First-principles data

formula  space group  method  result
KZnAs  P6̄m2  DFT-PBEsol  cell volume V 77.39 Å³; number of atoms in the cell 3
Y3Nb2CTe3  P4/mmm  r2SCAN+rVV10  conventional cell volume (Z = 1) 207.0 Å³
L12 TiRh₃  -  RPBE  volume of the unit cell (Z = 1) 58.12 Å³; volume per atom 14.53 Å³
La₂AuZn  Pm  DFT-HSE06  conventional cell volume 110.4 Å³; number of formula units Z 1